Computed values

CaTlP (P6₃/mmc) | r2SCAN+rVV10 | unit cell volume 144.1 Å³ | number of atoms in the cell 6